DFT results

[r2SCAN+rVV10] Sr₆Mg₂Sb₂Te₅ (R3̄m): conventional cell volume (hexagonal axes) = 1561 Å³, number of atoms in the cell = 45, volume per atom = 34.69 Å³